With MACE-MPA-0 (machine-learned potential), we obtain for Cd₃HgTe₄ (space group Cm, no. 8) a unit-cell volume of 589.7 Å³ and a number of formula units Z of 2.

Calculations on Sr₂Zn₂BiSbF₂ (space group P4mm, no. 99) with BLYP yield a cell volume of 195.1 Å³, a number of atoms in the cell of 8 and a volume per atom of 24.39 Å³.